DFT results

alpha-AlF₃, vacant Al site by HSE06 hybrid DFT (remark: further charges may be stable) -> transition level above valence band (-1/-2) 3.88 eV, transition level below conduction band (-1/-2) 6.64 eV, transition level above valence band (-2/-3) 4.72 eV, transition level below conduction band (-2/-3) 5.80 eV
C₆H₂PO₂F₅ [P2₁], vacant F site, at (0.21, 0.46, 0.24), Wyckoff 2a by r2SCAN+rVV10 with HSE06 band edges -> transition level above valence band (0/-1) 3.08 eV, transition level below conduction band (0/-1) 1.96 eV
luzonite-type In₀.₂₅Ga₀.₇₅N, N on the In site by DD-RSH-CAM (remark: further charges may be stable) -> transition level above valence band (+2/+1) 1.04 eV, transition level below conduction band (+2/+1) 1.35 eV
3R-YCuO₂, O-site C by HSE06 hybrid DFT -> transition level above valence band (0/-1) 2.11 eV, transition level below conduction band (0/-1) 1.80 eV, transition level above valence band (-1/-2) 2.84 eV, transition level below conduction band (-1/-2) 1.08 eV
cotunnite HfO₂ [Pnma], vacant O site, on the 4c site with fractional coordinates (0.48, 0.25, 0.84) by HSE06 hybrid DFT (remark: further charges may be stable) -> transition level above valence band (+2/0) 3.71 eV, transition level below conduction band (+2/0) 1.27 eV
HfSiO4 [I41/amd], N on O's site next to Si on Hf's site by HSE06 hybrid DFT (remark: N_O–Si_Hf(+5) may not be converged; N_O–Si_Hf(+4) may not be converged) -> transition level above valence band (+5/+4) 0.70 eV, transition level below conduction band (+5/+4) 6.54 eV
Hf₃GeO₈ [I4̄2m], Hf-site Tb, at (0, 0, 0), Wyckoff 2a by r2SCAN with HSE06 band edges (remark: 4f levels left out) -> transition level above valence band (0/-1) 0.75 eV, transition level below conduction band (0/-1) 5.63 eV
CuZn₂AlSe₄ [I4̄2m], Al on the Zn site by HSE06 hybrid DFT -> transition level above valence band (+1/0) 2.21 eV, transition level below conduction band (+1/0) 0.02 eV
CaAgP [P-62m], Si on P's site, site 1a at 0 0 0 by r2SCAN with HSE06 band edges -> transition level above valence band (0/-1) 0.02 eV, transition level below conduction band (0/-1) 0.13 eV
monoclinic ZrO₂ [P2₁/c], Zr-site Al by HSE06 hybrid DFT -> transition level above valence band (+1/-1) 1.30 eV, transition level below conduction band (+1/-1) 3.95 eV
Cu₂ZnSnSe₃S [P1], Sn-site Mn by r2SCAN with HSE06 band edges (remark: further charges may be stable) -> transition level above valence band (-1/-2) 0.42 eV, transition level below conduction band (-1/-2) 0.49 eV
C3H3InO6 [P63], Zn on In's site by HSE06 hybrid DFT (remark: further charges may be stable) -> transition level above valence band (0/-1) 1.24 eV, transition level below conduction band (0/-1) 5.57 eV
Mg₂HfO₄ [C2/m], H interstitial by HSE06 hybrid DFT -> transition level above valence band (+1/-1) 3.93 eV, transition level below conduction band (+1/-1) 1.56 eV
LaSbO₄ [P2₁/c], Sb interstitial by DD-RSH-CAM (remark: further charges may be stable) -> transition level above valence band (+5/+3) 3.05 eV, transition level below conduction band (+5/+3) 3.50 eV, transition level above valence band (+3/+2) 4.90 eV, transition level below conduction band (+3/+2) 1.66 eV, transition level above valence band (+2/+1) 5.04 eV, transition level below conduction band (+2/+1) 1.52 eV